Computed values

Q: What does SevenNet-0 (machine-learned potential) give for Ca<sub>2</sub>LaO<sub>6</sub>Ta in R-3, no. 148?
A: The unit cell volume (hexagonal axes, Z = 3) is 442.1 Å³ and the volume per atom is 14.74 Å³.